formula  symmetry  case  method  result
Ca2Pd3Si  R-3m  -1% biaxial strain in the (11-20) plane  GGA-PBEsol  min. optical phonon freq. at Γ (imag. as negative) 85.22 cm^-1
TlKCs2Sb2  Ibam, #72  recoil-free γ-ray resonance absorption by antimony-121  r2SCAN+rVV10  isomer shift (IS) at the Sb site relative to InSb 0.06 mm/s; electric quadrupole interaction parameter eQV_zz for antimony 14.28 mm/s; electric field gradient (EFG) Vzz at antimony nuclei -32.6 ×10²¹ V/m²; asymmetry parameter of the electric field gradient at Sb 0.17